DFT results

## rubidium titanium phosphide (Rb₂TiP₂) (space group #72)
r2SCAN+rVV10 results
electron effective mass: 2.20 m₀

## LaRhGa intermetallic (space group #129)
r²SCAN results
lanthanum 5d density of states at the Fermi energy per eV per lanthanum atom: 1.32
lanthanum 4f density of states at the Fermi energy per eV per lanthanum atom: 0.077
rhodium 4d density of states at the Fermi energy per eV per rhodium atom: 0.32
gallium 4s density of states at the Fermi energy per eV per gallium atom: 0.013
gallium 4p density of states at the Fermi energy per eV per gallium atom: 0.54

## Pd2Pt5Ag (space group Pbam)
r²SCAN results
palladium 4d density of states at the Fermi energy per eV per palladium atom: 1.54
platinum 5d density of states at the Fermi energy per eV per platinum atom: 1.61
silver 4d density of states at the Fermi energy per eV per silver atom: 0.20

## Mg₃Al₄Mo(HPO₄)₄(PO₄)₄·8H₂O (space group #1)
PBE0 results
remark: the magnetic order is undecided
maximum local magnetic moment: 1.18 μB
magnetisation μ_0M: 0.03 T

## zirconium oxide (Zr₃O) (space group #167), +1% biaxial strain in the (11-20) plane
vdW-DF2 results
D(E) averaged from about 0.2 eV below to about 0.2 eV above E_F: 0.496 states/eV per atom
energy relative to the unstrained structure: 2.015 meV atom⁻¹
average in-plane stress (σ_xx + σ_yy)/2 (tensile > 0): 1.726 GPa

## ZrTi₄Mn₅ intermetallic (space group #123)
r2SCAN+SOC results
spin contribution to the magnetization: 0.56 T

## CoPd₅ intermetallic (space group #65)
LDA results
calculated band gap E_g: 0.00 eV

## glassy Hf-Al-Ta-O (cation ratio Hf:Al:Ta = 51:37:12)
r2SCAN with HSE06's shift results
remark: a learned potential made the glass
calculated Tauc gap: 5.10 eV
index of refraction at 633 nm: 1.981

## H-type lanthanum disilicate
HSE06 results
calculated band gap E_g: 6.84 eV

## barium aluminum tungsten oxide (Ba₂AlWO₆) (space group #139)
r2SCAN+U shifted to the HSE06 gap results
n(0): 2.18
ε_∞: 4.77
index of refraction at 589 nm: 2.27
optical anisotropy Δn in the long-wavelength limit: 0.070
589 nm birefringence: 0.056
photon energy hν at the 1 per micron onset of direct absorption: 2.86 eV

## zirconium titanium tin oxide (ZrTi₄Sn₃O₁₆) (space group #7), (110) face
r²SCAN results
surface formation energy: 1.40 J m⁻²

## NbW₅V₂ intermetallic (space group #139)
HSE06 results
min. optical phonon freq. at Γ (imag. as negative): 143.9 cm⁻¹

## Er2CdGe2 (space group P4/mbm)
r²SCAN results
B_0: 84 GPa

## (100)-oriented La₃Ge₃Cl₂ surface (space group #12), Cl-terminated, with Cl and La beneath
r2SCAN+rVV10 results
surface formation energy: 0.69 J m⁻²

## niobium tungsten oxide (Nb₂WO₈) (space group #11)
r2SCAN+rVV10 results
volume per atom: 13.9 Å3/atom

## MgPd2Sb (space group Fm-3m)
isotropic Eliashberg theory in r2SCAN results
isotropic Eliashberg T_c (r2SCAN): 2.6 K

## cesium bismuth mercury telluride (CsBiHgTe₃) (space group #63)
r2SCAN+rVV10 results
electron effective mass for density of states calculations: 0.81 m₀
effective conduction band density of states (300 K): 1.8e+19 per cm³
CB1–CB2 separation: 0.79 eV
effective mass of holes: 0.61 m₀
density of states effective mass of holes: 1.1 m₀
N_V (300 K): 3e+19 per cm³

## ScNi2Ge2 (space group I4/mmm), (100) surface, 5.8 Å film
GGA-PBEsol results
D(E) averaged from about 0.2 eV below to about 0.2 eV above E_F: 0.726 states/eV per atom

## LiHfRhPb intermetallic (space group #216)
GGA-PBEsol results
formation enthalpy: -0.50 eV/atom

## V3Se2S4 (space group P3m1)
r2SCAN+rVV10 results
energy above the hull (EAH): 66 meV atom⁻¹
E_coh: 4.58 eV/atom
mass density: 4.23 g/cm³

## magnesium zinc oxide (MgZnO₂) (space group #187), +1% biaxial strain in the (10-10) plane
LDA results
volume per atom: 10.9 Å3/atom

## K₃SH (space group #221)
LDA results
formation enthalpy: -0.88 eV/atom

## (110)-oriented L12 triiron aluminide surface
r²SCAN results
surface formation energy: 2.44 J m⁻²

## lead protactinium molybdenum oxide (Pb₂PaMoO₆) (space group #12)
r2SCAN+U results
volume per atom: 15.0 Å3/atom

## SrScAlTeSe₃ (space group #39)
r²SCAN results
min. optical phonon freq. at Γ (imag. as negative): 50.37 cm⁻¹
mean clamped-ion dielectric constant: 5.748
long-wavelength index of refraction (isotropic average): 2.397

## potassium lanthanum ruthenium oxide (KLaRu₂O₆) (space group #123)
SevenNet-l3i5 (machine-learned potential) results
min. optical phonon freq. at Γ (imag. as negative): 41.07 cm⁻¹

## MgGa₂Te₃Se (space group #1)
HSE06 results
remark: doubtful: it includes the strain energy of another functional's geometry
mixing energy relative to MgGa₂Te₄ and MgGa₂Se₄ in the I4̄ structure: 8.580 meV atom⁻¹

## strontium gold copper germanide (SrAu₂CuGe) (space group #44)
HSE06 results
D(E) averaged from about 0.2 eV below to about 0.2 eV above E_F: 0.333 states/eV per atom

## TaW₅ intermetallic (space group #12)
r2SCAN+D3(BJ)+SOC results
formation enthalpy: -0.07 eV/atom

## strontium niobium oxide (Sr₄Nb₃O₁₀) (space group #139)
r²SCAN results
reflectivity (450 nm): 4 %
reflectivity (550 nm): 2 %
reflectivity (633 nm): 70 %
reflectivity (650 nm): 78 %

## sodium europium tantalum arsenide (Na₅EuTaAs₄) (space group #9)
r2SCAN+rVV10 results
magnitude of C_Q(Ta): 540 MHz
position of the highest-frequency peak in the tantalum NQR spectrum: 115 MHz

## lithium yttrium uranium sulfide (Li₂Y₂US₆) (space group #12)
r²SCAN results
electron effective mass: 13.00 m₀